Q: What does r2SCAN+rVV10 give for ZnIn2Bi (P4/mmm)?
A: The elastic stiffness C11 is 68.1 GPa, the elastic stiffness C12 is 40.5 GPa, the elastic stiffness C13 is 42.6 GPa, the elastic stiffness C33 is 67.0 GPa, the elastic stiffness C44 is 15.2 GPa and the elastic stiffness C66 is 2.0 GPa.

Task: estimate the PBEsol result for MoBiF6 (R-3).
Answer: reflectance R at λ = 589 nm 10.32 %, index of refraction at 589 nm 1.876, 589 nm extinction coefficient 0.311, index of refraction at 193 nm 1.984 and 193 nm extinction coefficient 0.545

Task: estimate the PBEsol result for Y4Sb3Se (Cmmm) (remark: 100% if the elements aren't told apart).
Answer: surface area fraction of the dominant form on the equilibrium crystal shape 68 %

Q: What does SevenNet-l3i5 (machine-learned potential) give for NbCoNiAl (F-43m)?
A: The ΔHf is -0.45 eV atom⁻¹.

Q: What does r²SCAN give for CrB-type YGe (+2.4% shear, axes [010] and [100])?
A: The lowest q = 0 optical phonon frequency ν_opt (minus sign if imaginary) is 108.5 cm^-1.

Task: estimate the r2SCAN + SOC result for conduction electrons in Sr4N2S (Cmcm) (remark: The undoped crystal's own electrons and holes change the coefficient by 10 μV/K or more up to 10¹⁸ per cm³ at 900 K, and the second set's often at heavier doping and lower temperature too. Those values hang on the gap, and on giving electrons and holes the same relaxation time. r2SCAN usually makes a gap too narrow. HSE06 gives these bands a gap of 1.32 eV).
Answer: maximum PF/τ at 300 K 2.2 ×10¹⁰ W/(m K² s), maximum PF/τ at 600 K 5.9 ×10¹⁰ W/(m K² s) and maximum PF/τ at 900 K 9.9 ×10¹⁰ W/(m K² s)

Q: What does r²SCAN give for YCo3Al2 (P6/mmm)?
A: The maximum sphere-projected spin moment is 1.24 μ_B.

Q: What does r2SCAN+rVV10 with HSE06 band edges give for the point defect V(Li) in LiNb6Cl19 (Pmma) (defect formation energy minimized over growth conditions)?
A: The defect formation enthalpy with the Fermi energy at midgap is 0.46 eV.

Experimentally, CaSO4 (P6222) has a refractive index of 1.505 (at 589 nm, in the basal plane, uniaxial form) and a refractive index of 1.546 (γ (soluble anhydrite), at 589 nm, along c).
Task: estimate the r²SCAN result for soluble anhydrite (CaSO4) (P6_222).
Answer: refractive index n⊥ for polarisation normal to c 1.507 and n (E ∥ c) 1.574

Q: What does LDA give for Ga2AlPAs2 (Imm2) (-3% (010) biaxial strain, out-of-plane dimension fixed)?
A: The calculated Eg is 0.89 eV.

Q: What does r2SCAN+rVV10 shifted to the HSE06 gap give for K2Cu2PdBr6 (C2/m)?
A: The calculated E_onset − Eg is 0.18 eV, the photon energy hν at the 10 per micron onset of direct absorption is 2.06 eV and the ideal solar cell efficiency for a 0.5 μm thick absorber with direct absorption only is 22.9 %.

Task: estimate the r²SCAN result for FeNi2 (C2/m).
Answer: compression modulus 200 GPa